DFT results

Within revTPSS, TiCrRu5Ir (space group Amm2) (remark: doubtful: it includes the strain energy of another functional's geometry) is found to have an energy of mixing from TiCrIr6 and TiCrRu6 in the P4/mmm structure of -14.07 meV/atom.